Simulation summary

| crystal | symmetry | system | theory | remark | electronic specific heat coefficient Cel/T [mJ/(mol K²)] |
|---|---|---|---|---|---|
| orthorhombic La2NiPdZn | Imm2, orthorhombic | - | PBEsol+DMFT | - | 8.820 |
| tetragonal PtPd2Cu | P4/mmm, tetragonal | - | PBEsol+DMFT | - | 9.292 |
| tetragonal Pd9NiIn2 | P4/mmm, tetragonal | - | PBEsol+DMFT | - | 30.35 |
| rhombohedral La2Ir3Ni | R-3m, rhombohedral | - | PBEsol+DMFT | doubtful: differences from other cells or methods may come from unequal k-meshes, smearings or other settings | 10.164 |
| orthorhombic Cr4Cu2CN | Pmm2, orthorhombic | - | PBEsol+DMFT | - | 23.008 |
| tetragonal CaRuFeP2 | I-4m2, tetragonal | - | PBEsol+DMFT | - | 5.015 |
| tetragonal Sc3Co2Sn | P4/mmm, tetragonal | - | PBEsol+DMFT | - | 13.314 |
| Heusler ZrPd2Al | Fm-3m, cubic | - | PBEsol+DMFT | - | 6.240 |
| cubic Ti6IrPt | Pm-3, cubic | - | PBEsol+DMFT | - | 35.400 |
| orthorhombic Ti5Cu6Al | Immm, orthorhombic | biaxially strained by -0.8% in the (010) plane | PBEsol+DMFT | - | 64.73 |
| Ir4Rh5Ni | P4/mmm | - | PBEsol+DMFT | - | 36.92 |
| tetragonal LaRuAsO | P4/nmm, tetragonal | - | PBEsol+DMFT | - | 2.976 |
| trigonal V3S4Se2 | P3m1, trigonal | - | PBEsol+DMFT | - | 35.667 |
| tetragonal Sc2FeAl4Ge2 | I4/mmm, tetragonal | (100) surface, thickness t = 4.0 Å | PBEsol+DMFT | - | 45.360 |
| tetragonal CaNbO3 | I4/mcm, tetragonal | - | PBEsol+DMFT | - | 5.755 |
| orthorhombic Fe6GaGe | Amm2, orthorhombic | - | PBEsol+DMFT | - | 213.44 |